r²SCAN gives Pt$_2$Si$_2$Tm [I4/mmm] an average Tm Bader charge of 1.75 e, an average Pt Bader charge of -1.39 e and an average Si Bader charge of 0.52 e.
r²SCAN gives SrMg(CO3)2 [R-3] an average electron effective mass of 1.50 m0.
r2SCAN+rVV10 with dielectric-dependent hybrid r2SCAN band edges predicts that a film of BeTe(110) on AlInAs$_2$(100) [zincblende (110)], coincidence cell 3 (remark: this method missed its lab check) has a barrier height for holes going from BeTe to AlInAs$_2$ of -0.38 eV and a barrier height for electrons going from AlInAs$_2$ to BeTe of 0.75 eV.
r2SCAN+U shifted to the HSE06 gap predicts that As$_2$BaCoO$_8$ [R$\bar{3}$] has an optical absorption edge at 1 μm⁻¹ (direct transitions only) of 2.87 eV, a computed absorption edge offset above E$_g$ of 0.09 eV, an optical absorption edge at 10 μm⁻¹ (direct transitions only) of 3.06 eV, an α$_{dir}$(589 nm) of 0.00 per μm and an ideal solar cell efficiency η (thickness L = 0.5 μm, direct absorption) of 6.2 %.
GGA-PBEsol predicts that a neutral Nb monovacancy (V$_\text{Nb}$) (14-fold site) in Nb$_3$Ni$_2$ [I4/mmm] (simulation box of 25 atoms) has a D(E) averaged from about 0.4 eV below to about 0.4 eV above E$_F$ of 0.980 states/eV per atom.
r²SCAN predicts that ordered EuMg$_{0.5}$Zn$_{0.5}$Al$_3$ [C222] has a cell volume per atom of 21.4 Å^3/atom.
r2SCAN+rVV10 gives C10H15NO [P21] a cell volume per atom of 8.0 Å^3/atom.
r²SCAN predicts that Cs$_2$H$_6$NaRh [P$\bar{3}$m1] has an average electron effective mass of 0.94 m0.
r²SCAN gives Ag$_4$GeZn$_8$ [Pmm2] a Zn–Ge nearest-neighbor distance of 2.44 Å, an Ag–Zn nearest-neighbor distance of 2.72 Å and a first-neighbor distance r(Zn–Zn) of 2.74 Å.
DFT-LDA gives FeMoP$_2$Sr [I$\bar{4}$m2] (parallel spin configuration) a D(E) averaged from about 0.4 eV below to about 0.4 eV above E$_F$ of 0.794 states/eV per atom, a degree of spin polarisation around E$_F$ of -20.75 % and a maximum atom-resolved spin moment of 1.330 μB.
r²SCAN gives the (10$\bar{1}$1) facet of F$_4$La$_2$Te [R$\bar{3}$m] (top layer F, then La, from the bulk band edges) a surface ionization potential of 4.74 eV.
r2SCAN+rVV10 gives NbB$_2$(10$\bar{1}$1) deposited on AgGaS$_2$(101) (remark: this method failed a lab check: work of separation) a work of separation of 1.36 J/m2.
r²SCAN gives IrSi$_2$Y$_2$ [P4/mbm] an average volume of yttrium atoms by Bader partitioning of 15.1 Å3, an average volume of iridium atoms by Bader partitioning of 26.7 Å3 and an average volume of silicon atoms by Bader partitioning of 18.8 Å3.
r2SCAN+rVV10 gives a-Si$_{10}$As$_5$Te$_{50}$S$_{35}$ (remark: a learned potential made the glass; the alloy has partly unmixed) a harmonic vibrational heat capacity per unit mass at 500 K of 0.295 kJ/(kg K) and a harmonic vibrational heat capacity per unit mass at 600 K of 0.298 kJ/(kg K).
HSE gives Al$_2$Ba$_3$InO$_8$ [C2/m] a computed smallest direct gap of 2.42 eV.
r²SCAN predicts that BaHfZn$_4$ [P6/mmm] has an absolute value of eQV_zz/h at the hafnium nucleus of 117 MHz, a maximum hafnium nuclear quadrupole resonance (NQR) frequency of 25.1 MHz, an electric field gradient V$_{zz}$ at Zn of 5.92 ×10²¹ V/m², an EFG asymmetry (Zn) of 0.00, an absolute value of eQV_zz/h at the zinc nucleus of 17.5 MHz and a maximum zinc nuclear quadrupole resonance (NQR) frequency of 5.24 MHz.
r2SCAN+rVV10 gives CaPdNiP2 [F222] a cell volume per atom of 15.3 Å^3/atom.
SevenNet-l3i5 (machine-learned potential) predicts that MoPd$_3$ [R$\bar{3}$m] (under +4.5% shear between [1$\bar{1}$00] and [11$\bar{2}$0]) (remark: without LO-TO splitting) has an ω$_{max}$(Γ) of 225 cm^-1.
r2SCAN with HSE06 band edges gives the InAlAs$_2$(001)–Ti$_2$In$_5$ interface (remark: this method failed its lab check) an electron barrier height of 0.46 eV and a hole barrier height of 0.90 eV.
BEEF-vdW gives Rb2TlKH4 [Cmmm] a min. optical phonon freq. at Γ (imag. as negative) of -136.3 cm^-1.
r²SCAN predicts that OSiSr$_3$ [Imma] ((100)-plane biaxial strain: -0.5%) has a strain-induced change in total energy of 0.534 meV/atom and a direction-averaged in-plane stress σ$_{ip}$ (positive for tension) of -0.600 GPa.
r²SCAN predicts that Si on Y's site next to Zr on Y's site in cubic Y2O3 [Ia-3] has a metastable (2+/+) thermodynamic transition level above the valence band edge of 3.93 eV and a metastable (+/0) thermodynamic transition level above the valence band edge of 3.29 eV.
r²SCAN predicts that In$_3$Pt$_4$Sc [I4/mmm] has a C$_{11}$ of 222 GPa, a C$_{12}$ of 104 GPa, a C$_{13}$ of 145 GPa, a C$_{33}$ of 193 GPa, a C$_{44}$ of 65.1 GPa and a C$_{66}$ of 1.9 GPa.
GGA-PBEsol gives ordered Mg$_{0.25}$Zn$_{0.75}$S$_{0.5}$Se$_{0.5}$ [R3m] a min. optical phonon freq. at Γ (imag. as negative) of 41.67 cm^-1.